First-principles data

Formula & Symmetry & Method & Gd spin moment [Bohr magnetons] \\
\hline
gadolinium dicarbide (GdC$_{2}$) & I4/mmm, tetragonal & PBE0 & 6.96 \\